Simulation summary

At the PBE+D3 level, β-FeB (space group Pnma) shows a net magnetic moment of 1.1 μB/formula unit.